Simulation summary

TiFeO3 (space group R3c); r2SCAN; volume of the unit cell (hexagonal axes): 309.0 Å³; number of formula units Z: 6; volume per atom: 10.30 Å³
VS (space group P-6m2); PBEsol; volume of the unit cell (2 atoms): 25.50 Å³
Pd3Se (space group Immm); r2SCAN; volume of the unit cell (Z = 2): 126.1 Å³
hexagonal LaBr3 (space group P63/m); MS2; volume of the unit cell (Z = 2): 251.3 Å³; volume per atom: 31.41 Å³
NaICl2 (space group P63/mmc); optB88-vdW; volume of the unit cell: 257.6 Å³; number of formula units Z: 2
tetragonal CaWO4; PBEsol; volume of the unit cell (Z = 4): 307.0 Å³
Rb(ClO4)Ne (space group Cmcm); r2SCAN; volume of the unit cell: 517.4 Å³; number of formula units Z: 4
NbS2 (space group R-3m); rVV10; volume of the unit cell (hexagonal axes): 183.7 Å³; number of atoms in the cell: 9
ZrPtSi (space group F-43m); PBEsol; volume of the unit cell: 223.8 Å³; number of formula units Z: 4; volume per atom: 18.65 Å³
Hf6RhIn2 (space group P-62m); r2SCAN; volume of the unit cell: 191.1 Å³; number of formula units Z: 1
InGaSeS (space group P-6m2); r²SCAN+rVV10; volume of the unit cell: 203.9 Å³; number of formula units Z: 2
Cu2CdSiS3Se (space group Cm); PBEsol; volume of the unit cell: 312.3 Å³; number of formula units Z: 2
LaY2LuO6 (space group P3m1); MACE-MPA-0 (machine-learned potential); volume of the unit cell: 142.2 Å³; number of formula units Z: 1
Ba2LaReO6 (space group C2/m); r2SCAN; volume of the unit cell: 635.2 Å³; number of atoms in the cell: 40; volume per atom: 15.88 Å³
Ta5Nb3N6 (space group C2/m); HSE12+SOC; volume of the unit cell (28 atoms): 325.0 Å³; volume per atom: 11.61 Å³
SrPt2Ge2 (space group I4/mmm); r2SCAN; volume of the unit cell: 200.8 Å³; number of atoms in the cell: 10